Calculated properties

We ran r2SCAN on the (110) surface of ZrNi4Cd in F-43m (no spin) and found that its surface energy σ is 2.13 J m-2. We ran r2SCAN on a (001) slab of TmBi2O4Cl in P4/mmm (outermost layer a half-occupied layer of Cl, subsurface Bi) and found that its surface energy σ is 0.39 J m-2. When a (10-10) slab of Al3O3N in R-3m is calculated with r2SCAN, the surface energy σ is 2.14 J m-2. We ran r2SCAN on a (110) slab of RhZn7 in Fm-3m and found that its surface energy σ is 1.05 J m-2. When a (110) slab of monoclinic AlNbO4 in C2/m (10.7 Å thick layer) is calculated with LDA (remark: doubtful: it includes the strain energy of another functional's geometry), the surface energy σ is 1.19 J m-2. When the (110) surface of Pt3S2Se2Te2 in C2/m (11.0 Å film) is calculated with PBEsol, the surface energy σ is 0.85 J m-2. Measurements on MgAl2O4 (spinel, Fd-3m) find a mean surface energy of 1.8 J/m² (surface enthalpy, derived indirectly, oxide melt solution calorimetry). We ran r2SCAN on a (110) slab of MgAl2O4 in I4_1/amd (remark: may be polar) and found that its surface energy σ is 1.64 J m-2. When a (111) slab of HfMn7Co16Si8 in Fm-3m is calculated with r2SCAN, the surface energy σ is 2.63 J m-2. When a (100) slab of Ba3Al2Sn2 in Immm (6.9 Å thick layer) is calculated with PET-OMAD-S (machine-learned potential), the surface energy σ is 0.68 J m-2. We ran r2SCAN+rVV10 on a (10-17) slab of AlGe8As in R3m (remark: may be polar) and found that its surface energy σ is 1.25 J m-2. We ran r2SCAN on a (011) slab of Sc2GeS5 in Imm2 and found that its surface energy σ is 0.27 J m-2. We ran r2SCAN on the (20-1) surface of WOI2Br in C2/m and found that its surface energy σ is 0.03 J m-2. We ran r2SCAN on a (101) slab of Sc4Ni4Ge7 in I4/mmm (non-spin-polarized) and found that its surface energy σ is 1.34 J m-2. We ran RPBE on a (112) slab of Mn3Co4Ge in I4/mmm and found that its surface energy σ is 2.06 J m-2. When a (101) slab of Hf2N2S in Immm (outermost layer Hf, subsurface N) is calculated with r2SCAN, the surface energy σ is 1.50 J m-2. When a (01-18) slab of Tl2BaTe2O8 in R-3m is calculated with r2SCAN, the surface energy σ is 0.25 J m-2.